Simulation summary

We ran r2SCAN with spin–orbit coupling on p-type carriers in aluminum tin oxide (Al2SnO5) in Cmcm and found that its 600 K Seebeck coefficient when doped to 1e+18 carriers per cubic centimeter is 846 μV K⁻¹, its 600 K Seebeck coefficient when doped to 1e+19 carriers per cubic centimeter is 648 μV K⁻¹, its 600 K Seebeck coefficient when doped to 1e+20 carriers per cubic centimeter is 450 μV K⁻¹ and its 600 K Seebeck coefficient when doped to 1e+21 carriers per cubic centimeter is 253 μV K⁻¹.
We ran r2SCAN with spin–orbit coupling on conduction electrons in copper scandium tungsten oxide (CuScW2O8) in P-1 (remark: The undoped crystal's own electrons and holes change the coefficient by 10 μV/K or more up to 10¹⁹ per cm³ at 900 K, and the second set's often at heavier doping and lower temperature too. Those values hang on the gap, and on giving electrons and holes the same relaxation time. r2SCAN usually makes a gap too narrow. HSE06 gives these bands a gap of 2.08 eV) and found that its 600 K Seebeck coefficient when doped to 1e+18 carriers per cubic centimeter is -752 μV K⁻¹, its 600 K Seebeck coefficient when doped to 1e+19 carriers per cubic centimeter is -554 μV K⁻¹, its 600 K Seebeck coefficient when doped to 1e+20 carriers per cubic centimeter is -357 μV K⁻¹ and its 600 K Seebeck coefficient when doped to 1e+21 carriers per cubic centimeter is -168 μV K⁻¹.
We ran r2SCAN with spin–orbit coupling on p-type carriers in cadmium beryllium sulfide (CdBeS2) in I-42d and found that its 600 K Seebeck coefficient when doped to 1e+18 carriers per cubic centimeter is 682 μV K⁻¹, its 600 K Seebeck coefficient when doped to 1e+19 carriers per cubic centimeter is 485 μV K⁻¹, its 600 K Seebeck coefficient when doped to 1e+20 carriers per cubic centimeter is 296 μV K⁻¹ and its 600 K Seebeck coefficient when doped to 1e+21 carriers per cubic centimeter is 141 μV K⁻¹.
When p-type carriers in Bi2Ge2O7 in C2/m is calculated with r2SCAN with spin–orbit coupling, the 600 K Seebeck coefficient when doped to 1e+18 carriers per cubic centimeter is 669 μV K⁻¹, the 600 K Seebeck coefficient when doped to 1e+19 carriers per cubic centimeter is 471 μV K⁻¹, the 600 K Seebeck coefficient when doped to 1e+20 carriers per cubic centimeter is 276 μV K⁻¹ and the 600 K Seebeck coefficient when doped to 1e+21 carriers per cubic centimeter is 109 μV K⁻¹.
When p-type carriers in silicon dicarbodiimide (Si(CN2)2) in Pn-3m is calculated with HSE06 with spin–orbit coupling, the 600 K Seebeck coefficient when doped to 1e+18 carriers per cubic centimeter is 772 μV K⁻¹, the 600 K Seebeck coefficient when doped to 1e+19 carriers per cubic centimeter is 574 μV K⁻¹, the 600 K Seebeck coefficient when doped to 1e+20 carriers per cubic centimeter is 375 μV K⁻¹ and the 600 K Seebeck coefficient when doped to 1e+21 carriers per cubic centimeter is 177 μV K⁻¹.
When conduction electrons in zirconium(IV) sulfide (ZrS2) in R-3m is calculated with r2SCAN with spin–orbit coupling (remark: The undoped crystal's own electrons and holes change the coefficient by 10 μV/K or more up to 10¹⁸ per cm³ at 900 K, and the second set's often at heavier doping and lower temperature too. Those values hang on the gap, and on giving electrons and holes the same relaxation time. r2SCAN usually makes a gap too narrow. HSE06 gives these bands a gap of 1.62 eV), the 600 K Seebeck coefficient when doped to 1e+18 carriers per cubic centimeter is -662 μV K⁻¹, the 600 K Seebeck coefficient when doped to 1e+19 carriers per cubic centimeter is -464 μV K⁻¹, the 600 K Seebeck coefficient when doped to 1e+20 carriers per cubic centimeter is -270 μV K⁻¹ and the 600 K Seebeck coefficient when doped to 1e+21 carriers per cubic centimeter is -106 μV K⁻¹.
When holes in LiAuF4 in C2/c is calculated with r2SCAN with spin–orbit coupling (remark: The holes are so heavy that they may hop rather than move in bands, which the calculation assumes), the 600 K Seebeck coefficient when doped to 1e+18 carriers per cubic centimeter is 830 μV K⁻¹, the 600 K Seebeck coefficient when doped to 1e+19 carriers per cubic centimeter is 631 μV K⁻¹, the 600 K Seebeck coefficient when doped to 1e+20 carriers per cubic centimeter is 433 μV K⁻¹ and the 600 K Seebeck coefficient when doped to 1e+21 carriers per cubic centimeter is 234 μV K⁻¹.
When holes in TlBa2(OH)7 in C2/c is calculated with HSE06 with spin–orbit coupling (remark: The holes are so heavy that they may hop rather than move in bands, which the calculation assumes), the 600 K Seebeck coefficient when doped to 1e+18 carriers per cubic centimeter is 760 μV K⁻¹, the 600 K Seebeck coefficient when doped to 1e+19 carriers per cubic centimeter is 561 μV K⁻¹, the 600 K Seebeck coefficient when doped to 1e+20 carriers per cubic centimeter is 363 μV K⁻¹ and the 600 K Seebeck coefficient when doped to 1e+21 carriers per cubic centimeter is 163 μV K⁻¹.